DFT results

r2SCAN meta-GGA gives Ru2WV3 in P4/mmm, No. 123 an energy above the ground-state hull of 29 meV/atom, a cohesive energy of the solid of 6.03 eV per atom, a total DOS at the Fermi energy of 0.73 per eV per atom, a Sommerfeld parameter γ from the bare DOS at EF of 10.26 mJ/(mol K²), a volumetric mass density of 10.86 g/cm3 and a formation enthalpy with spin-orbit coupling of -0.266 eV per atom.
r2SCAN meta-GGA gives Hf6In5Sb in Cmmm an energy above the ground-state hull of 84 meV/atom, a cohesive energy of the solid of 4.64 eV per atom, a total DOS at the Fermi energy of 0.51 per eV per atom, a Sommerfeld parameter γ from the bare DOS at EF of 14.5 mJ/(mol K²), a volumetric mass density of 11.4 g/cm3 and a formation enthalpy with spin-orbit coupling of -0.249 eV per atom.
r2SCAN meta-GGA predicts that ZnCuYLa in F-43m, No. 216 has an energy above the ground-state hull of 59 meV/atom, a cohesive energy of the solid of 3.58 eV per atom, a total DOS at the Fermi energy of 0.66 per eV per atom, a Sommerfeld parameter γ from the bare DOS at EF of 6.20 mJ/(mol K²) and a volumetric mass density of 6.26 g/cm3.
r2SCAN meta-GGA predicts that PdZn in C2/m has an energy above the ground-state hull of 71 meV/atom, a cohesive energy of the solid of 3.31 eV per atom, a total DOS at the Fermi energy of 0.26 per eV per atom, a Sommerfeld parameter γ from the bare DOS at EF of 1.20 mJ/(mol K²) and a volumetric mass density of 10.1 g/cm3.
r2SCAN meta-GGA gives Mo6V3Ta2 in C2/m, No. 12 an energy above the ground-state hull of 81 meV/atom, a cohesive energy of the solid of 5.87 eV per atom, a total DOS at the Fermi energy of 0.62 per eV per atom, a Sommerfeld parameter γ from the bare DOS at EF of 16.1 mJ/(mol K²), a volumetric mass density of 10.69 g/cm3 and a formation enthalpy with spin-orbit coupling of -0.084 eV per atom.
r2SCAN meta-GGA predicts that Ni2Mg5Ca in Immm, No. 71 has an energy above the ground-state hull of 96 meV/atom, a cohesive energy of the solid of 2.53 eV per atom, a total DOS at the Fermi energy of 0.57 per eV per atom, a Sommerfeld parameter γ from the bare DOS at EF of 10.72 mJ/(mol K²) and a volumetric mass density of 2.80 g/cm3.
r2SCAN meta-GGA gives Ca2Au3Zn2 in C2/m an energy above the ground-state hull of 37 meV/atom, a cohesive energy of the solid of 3.10 eV per atom, a total DOS at the Fermi energy of 0.49 per eV per atom, a Sommerfeld parameter γ from the bare DOS at EF of 8.05 mJ/(mol K²), a volumetric mass density of 9.26 g/cm3 and a formation enthalpy with spin-orbit coupling of -0.624 eV per atom.
r2SCAN meta-GGA gives In9Ni4Tb11 in Cmmm, No. 65 an energy above the ground-state hull of 0.0 meV/atom, a total DOS at the Fermi energy of 0.50 per eV per atom, a Sommerfeld parameter γ from the bare DOS at EF of 28.3 mJ/(mol K²) and a volumetric mass density of 8.83 g/cm3.
r2SCAN meta-GGA gives PdCoLa2C in P4/mmm, No. 123 an energy above the ground-state hull of 39 meV/atom, a cohesive energy of the solid of 5.30 eV per atom, a total DOS at the Fermi energy of 0.46 per eV per atom, a Sommerfeld parameter γ from the bare DOS at EF of 5.40 mJ/(mol K²) and a volumetric mass density of 7.35 g/cm3.
r2SCAN meta-GGA gives V6SiP in Pm-3 an energy above the ground-state hull of 6 meV/atom, a cohesive energy of the solid of 5.13 eV per atom, a total DOS at the Fermi energy of 1.14 per eV per atom, a Sommerfeld parameter γ from the bare DOS at EF of 21.44 mJ/(mol K²) and a volumetric mass density of 6.06 g/cm3.
r2SCAN meta-GGA gives Zn4Cu in I4/m, No. 87 an energy above the ground-state hull of 46 meV/atom, a cohesive energy of the solid of 1.98 eV per atom, a total DOS at the Fermi energy of 0.26 per eV per atom, a Sommerfeld parameter γ from the bare DOS at EF of 3.10 mJ/(mol K²) and a volumetric mass density of 8.12 g/cm3.
r2SCAN+U+rVV10 gives FeAg2Rb3Cl9 in P-3m1, No. 164 an energy above the ground-state hull of 11 meV/atom, a total DOS at the Fermi energy of 0.11 per eV per atom, a Sommerfeld parameter γ from the bare DOS at EF of 3.9 mJ/(mol K²) and a volumetric mass density of 3.66 g/cm3.
r2SCAN meta-GGA predicts that ZnAg7F12 in R-3, No. 148 has an energy above the ground-state hull of 94 meV/atom, a cohesive energy of the solid of 2.97 eV per atom, a total DOS at the Fermi energy of 0.29 per eV per atom, a Sommerfeld parameter γ from the bare DOS at EF of 13.6 mJ/(mol K²) and a volumetric mass density of 4.28 g/cm3.
r2SCAN meta-GGA predicts that AuLa2Sr in P4mm, No. 99 has an energy above the ground-state hull of 89 meV/atom, a cohesive energy of the solid of 3.65 eV per atom, a total DOS at the Fermi energy of 0.85 per eV per atom, a Sommerfeld parameter γ from the bare DOS at EF of 8.04 mJ/(mol K²), a volumetric mass density of 6.60 g/cm3 and a formation enthalpy with spin-orbit coupling of -0.391 eV per atom.
r2SCAN meta-GGA gives AlGaIr2Co2Ti2 in P-4m2, No. 115 an energy above the ground-state hull of 0.0 meV/atom, a cohesive energy of the solid of 5.75 eV per atom, a total DOS at the Fermi energy of 0.29 per eV per atom, a Sommerfeld parameter γ from the bare DOS at EF of 5.52 mJ/(mol K²), a volumetric mass density of 10.7 g/cm3 and a formation enthalpy with spin-orbit coupling of -0.806 eV per atom.
r2SCAN meta-GGA predicts that In2AuPt in P-3m1, No. 164 has an energy above the ground-state hull of 0.0 meV/atom, a cohesive energy of the solid of 3.95 eV per atom, a total DOS at the Fermi energy of 0.36 per eV per atom, a Sommerfeld parameter γ from the bare DOS at EF of 3.40 mJ/(mol K²), a volumetric mass density of 12.07 g/cm3 and a formation enthalpy with spin-orbit coupling of -0.465 eV per atom.